Calculated properties

C₁₃H₁₂Br₂N₂OZn [P1̄] was studied in r²SCAN+rVV10 shifted to the HSE06 gap, where its long-wavelength refractive index equals 1.83, its electronic part of the relative permittivity (εel) equals 3.34, its n at 589 nm equals 1.90, its optical anisotropy Δn in the long-wavelength limit equals 0.248, its optical birefringence at 589 nm equals 0.326 and its reciprocal dispersive power equals 12.
Pt5Al [C2/m] was studied in r2SCAN meta-GGA, where its ε″ (interband, 3 eV) equals 12 and its ε″ (interband, 5 eV) equals 6.1.
Within r2SCAN meta-GGA, Rh4Pt2In2B [I4/mmm] is found to have a boron electric field gradient (EFG) asymmetry parameter of 0.00, an unsigned quadrupole coupling constant (QCC) of B of 0.170 MHz and a frequency of the uppermost B NQR line of 0.085 MHz.
Al₃Sr₂Si [Pmm2] was studied in r2SCAN meta-GGA, where its number of electrons in occupied 3p states per Al atom equals 2.6, its occupied Al 3p band center relative to the Fermi level equals -2.21 eV, its number of electrons in occupied 3p states per Si atom equals 3.4 and its occupied Si 3p band center relative to the Fermi level equals -2.63 eV.
In₂Ag₂GeO₆ [C2/m] was studied in MACE-MPA-0 (machine-learned potential), where its E_f equals -1.31 eV per atom.
Within r²SCAN+rVV10 with HSE06 band edges, the Li_Zn defect in ordered Mg₀.₈Zn₀.₂Se [R3m] (remark: further charges may be stable) is found to have a ZPL energy for electron capture by the 0 charge state of 2.20 eV, a relaxation energy for electron capture in charge state 0 of 0.67 eV, a mean phonon energy of the q → q − 1 electron-capture transition with q = 0 of 23 meV, a lower-bound estimate of the Huang–Rhys parameter S for electron trapping in charge state 0 of 28.9, a classical activation energy for non-radiative electron capture by a centre of charge 0 of 0.88 eV and a PL peak position for radiative electron capture by the 0 charge state of 1.53 eV.
MnLiAs [P4/nmm] was studied in PBEsol+DMFT (remark: not the ground state; doubtful: the result may owe much to the strain of another method's geometry), where its largest screened d-shell local moment in the paramagnetic phase equals 2.611 μ_B and its maximum short-time (τ = 0) d-shell moment equals 3.035 μ_B.
Within r2SCAN meta-GGA, InCuPd₂ [I4/mmm] is found to have an ε″ (interband, 3 eV) of 8.1 and an ε″ (interband, 5 eV) of 5.8.
Within r2SCAN meta-GGA, BaTiF6 [R-3m] is found to have an energy separation between the two highest valence bands of 0.38 eV.
Within r²SCAN + spin-orbit coupling, holes in C14H8Ag2N8 [P-1] is found to have a highest power factor normalised by the relaxation time at 300 K of 12 ×10¹⁰ W/(m K² s), a highest power factor normalised by the relaxation time at 600 K of 17 ×10¹⁰ W/(m K² s) and a highest power factor normalised by the relaxation time at 900 K of 18 ×10¹⁰ W/(m K² s).
Zr₃Sm₂O₉ [P1̄] was studied in r²SCAN, of the electrons alone, at long wavelengths, where its birefringence δ equals 0.042 and its refractive index equals 2.151.
Within HSE06 + spin-orbit coupling, electrons in K3SbSe4 [R3c] is found to have a highest power factor normalised by the relaxation time at 300 K of 3.3 ×10¹⁰ W/(m K² s), a highest power factor normalised by the relaxation time at 600 K of 8.1 ×10¹⁰ W/(m K² s) and a highest power factor normalised by the relaxation time at 900 K of 12 ×10¹⁰ W/(m K² s).
Within r²SCAN+rVV10 with HSE06 band edges, Ta₂O₅(100) contacted by YPt₃(111) (remark: this method failed a lab check: a barrier's change between two metals on one substrate) is found to have a Schottky barrier Φn of 0.93 eV and a Schottky barrier Φp of 3.75 eV.
AlB2-type scandium diboride was studied in r²SCAN+D4, where its E_f equals -0.94 eV per atom. As measured, it has a formation enthalpy of -63.3 kcal/mol (298 K).
Within r2SCAN meta-GGA, Mg4ZrTa3N8 [R-3m] is found to have a modulus of rigidity of 158 GPa, a Young's modulus of 383 GPa, a lateral contraction ratio ν of 0.21, a crystal density of 8.24 g/cm3, a bulk modulus of elasticity of 222 GPa and a universal anisotropy factor AU of 0.21.
Ga₅Co₆Fe [Cmmm] was studied in r2SCAN meta-GGA (remark: metallic, and in good metals electrons carry most of the heat), where its bulk-to-shear modulus ratio equals 1.92, its compressional wave velocity equals 5.83 km/s, its transverse sound velocity equals 3.23 km/s, its average sound speed v_avg equals 3.60 km/s, its Debye temperature equals 473 K and its κph,min equals 1.3 W m-1 K-1.